Simulation summary

With r2SCAN meta-GGA, we obtain for triclinic AgAu3C4N4S4 in P1 a mean nearest-neighbor distance d_NN(Au) of 1.995 Å.